{"formula": "L21 ScCu₂Ga", "xc": "GGA-PBEsol", "unit cell volume (Z = 4) [Å³]": 226.6}
{"formula": "tetragonal Pb₃ZrHf₂O₉", "sg": "P4mm", "xc": "GGA-PBEsol", "cell volume [Å³]": 213.5, "number of atoms in the cell": 15, "volume per atom [Å³]": 14.23}
{"formula": "hexagonal SrClF₃", "sg": "P6̄m2", "xc": "PBE0", "volume of the conventional unit cell [Å³]": 96.50, "number of atoms in the cell": 5}
{"formula": "orthorhombic Cd₂Mg₂S₃Se", "sg": "Pmm2", "xc": "CHGNet 0.3.0+D3(BJ) (machine-learned potential)", "unit cell volume [Å³]": 196.2, "number of formula units Z": 1}
{"formula": "orthorhombic SbB₂NAs₂", "sg": "Imm2", "xc": "GGA-PBEsol", "unit cell volume (Z = 2) [Å³]": 177.9}
{"formula": "rhombohedral Hf₃Ge₃N₈", "sg": "R3", "xc": "GGA-PBEsol", "cell volume V (hexagonal axes, 42 atoms) [Å³]": 553.5, "volume per atom [Å³]": 13.18}
{"formula": "CaWO4", "sg": "I41/a", "xc": "GGA-PBE", "unit cell volume [Å³]": 322.1, "number of atoms in the cell": 24}
{"formula": "tetragonal ZrTaIrZn", "sg": "P4mm", "xc": "GGA-PBEsol", "unit-cell volume (4 atoms) [Å³]": 67.69}